ZnV2O6 (P-1) (at 300 K) was studied in r²SCAN, where its median mean free path of heat-carrying phonons equals 19 nm, its median velocity of the phonons responsible for heat conduction equals 3.2 km s⁻¹ and its median relaxation time of heat-carrying phonons equals 5.5 ps.

A neutral vacant Te site (Va(Te)) (site 1 of 6) in ordered BeHg0.5Zn1.5Te3 (Cm, no. 8) (36-atom cell, from the pure elements) was studied in HSE06 (remark: doubtful: it includes the strain energy of another functional's geometry), where its formation enthalpy equals 3.41 eV.

C14H8F6N2 (P21/c, no. 14) was studied in r2SCAN+rVV10 shifted to the HSE06 gap, where its refractive index extrapolated to infinite wavelength equals 1.80, its ion-clamped dielectric constant equals 3.23, its refractive index n (λ = 589 nm) equals 1.90, its long-wavelength birefringence equals 0.240, its Δn at 589 nm equals 0.328 and its Abbe number V_d equals 8.3.

ScZrN2 (R-3m, no. 166) was studied in r²SCAN, where its L* equals 78, its CIELAB a* (+ red, − green) equals 20, its CIELAB b* equals 71 and its chroma in the CIE L*a*b* colour space equals 74.

Rb2PBr5 (I4mm, no. 107) was studied in r2SCAN+rVV10, where its density of states effective mass for electrons equals 1.6 m_0, its CB effective density of states at 300 K equals 5.3e+19 cm⁻³, its energy offset of the second conduction band from the first equals 0.90 eV, its hole effective mass equals 1.8 m_0, its density-of-states mass m_d* for holes equals 4.9 m_0 and its valence-band effective DOS at 300 K equals 2.8e+20 cm⁻³.

Within r²SCAN, Fe2PdPt (Cmmm, no. 65) is found to have an elastic shear modulus of 82.4 GPa, a modulus of elasticity in tension of 217 GPa, a Poisson's ratio of 0.32, a crystal density of 12.4 g/cm3, a bulk modulus −V(∂P/∂V) of 199 GPa and an A_U of 0.84.

Ag5GaAl2 (Immm, no. 71) was studied in r²SCAN, where its ε_2^inter(0.5 eV) equals 85, its ε_2^inter(0.75 eV) equals 73, its ε_2^inter(1 eV) equals 50, its ε_2^inter(1.25 eV) equals 35, its ε_2^inter(1.5 eV) equals 29 and its ε_2^inter(2 eV) equals 19.

Within HSE06, the (10-10) surface of Na14Mn2O9 (P-3) (ending in Na2MnO2 over NaO, from the bulk band edges) is found to have a surface electron affinity (EA) of 1.39 eV.

A F atom occupying an O lattice site (F(O)) in orthorhombic LaInO3 (site 4c at 0.46 0.25 0.61, in the growth that favours it most) was studied in r2SCAN with HSE06 band edges, where its defect formation energy ΔH_D,q (q = +1, E_F = E_V) equals -2.12 eV, its defect formation energy ΔH_D,q (q = 0, E_F = E_V) equals 2.18 eV and its defect formation energy ΔH_D,q (q = -1, E_F = E_V) equals 6.57 eV.

An In atom occupying a Cd lattice site (In(Cd)) in ordered Mg0.2Cd0.8Te (I-4m2, no. 119) (site 4e at 0 0 0.2) was studied in HSE06 (remark: further charges may be stable), where its (0/+1) defect level above the top of the valence band equals 1.84 eV and its (0/+1) defect level below the bottom of the conduction band equals 0.02 eV.

L21 Pd2HfIn was studied in r2SCAN+rVV10, where its cohesive energy E_coh equals 5.30 eV/atom.

Within r²SCAN, Ca2AuGa (P21/m, no. 11) is found to have a Re(ε) at 633 nm of -9.5 and an optical dielectric constant (imaginary part, 633 nm) of 9.9.

CoRhZnSn (F-43m, no. 216) was studied in r²SCAN, where its ⟨V_Bader⟩(Co) equals 12.6 Å³, its ⟨V_Bader⟩(Rh) equals 17.6 Å³, its ⟨V_Bader⟩(Zn) equals 11.5 Å³ and its ⟨V_Bader⟩(Sn) equals 15.9 Å³.

Within r²SCAN, BaCuV2O7 (Pnma, no. 62) (at 300 K) is found to have a lattice contribution to the thermal conductivity of 2.7 W/(m·K), an isotopically pure κ_ph of 2.7 W/(m·K), a lattice thermal conductivity at a crystallite size of 100 nm of 2.2 W/(m·K), a thermal diffusivity due to phonons of 1.2 mm²/s, a volumetric specific heat at constant volume of 2.22 MJ/(m³ K) and a heat-capacity-weighted relative anharmonic linewidth (% of phonon frequency) of 2.6.

YIr3Si7 (R-3c, no. 167) was studied in r²SCAN, where its electric field gradient V_zz at Y equals 3.20 ×10²¹ V/m² and its (V_xx − V_yy)/V_zz at the Y site equals 0.00.

Co4RhNiAl6 (Imm2, no. 44) (+1% uniaxial strain along [001], other dimensions held) was studied in HSE12s, where its calculated band gap equals 0.00 eV.